Compound & Symmetry & Method & Remark & Result \\
\hline
silver(I) iodide (AgI) & #216 & r²SCAN+rVV10 & - & total spin moment 0.00 μB per formula unit \\
K2Mn3O7 & P-1 & r²SCAN+U & - & total magnetic moment 9.0 μB/formula unit \\
Cu2InAlSe4 & I-4 & HSE06+D3 & - & magnetic moment 0.00 μB per formula unit \\
NaNbN$_2$ & #166 & PBE & - & magnetic moment 0.00 μB per formula unit \\
zinc-blende magnesium sulphide & - & r²SCAN+rVV10 & - & total magnetic moment per formula unit 0.00 μB \\
Na$_3$AlP$_2$ & #122 & r2SCAN & - & magnetic moment 0.00 μB/formula unit \\
Li2Tl2NpSe4 & C2/m & r²SCAN+rVV10 & - & magnetic moment 0.00 μB per formula unit \\
Si$_2$Te & #63 & r²SCAN+rVV10 & - & net moment per formula unit 0.00 μB \\
Am$_5$Ru$_2$O$_{12}$ & #12 & r2SCAN & - & net moment per formula unit 25.00 μB \\
MnRuO3(SO4) & P-1 & r²SCAN+U+rVV10 & the magnetic order is undecided & M$_{tot}$ 2.0 μB per formula unit \\
SrUNbO$_6$ & #163 & r²SCAN+U & - & total spin moment per formula unit 1.00 μB \\
PdIrVO$_6$ & #163 & r2SCAN & - & net magnetic moment 0.00 μB/formula unit \\
Pr$_4$Be$_3$Si$_3$B$_6$ & #38 & PBE & 4f moments left out & magnetic moment per formula unit 0.00 μB \\
Ba$_6$Cr$_2$O$_9$ & #155 & r2SCAN & - & total magnetic moment 0.00 μB/formula unit \\
CsBi$_2$F$_7$ & #65 & PBEsol & - & net moment per formula unit 0.00 μB \\
NaIrF6 & R-3m & PBEsol+SOC & another spin order may be lower & magnetic moment 0.90 μB per formula unit \\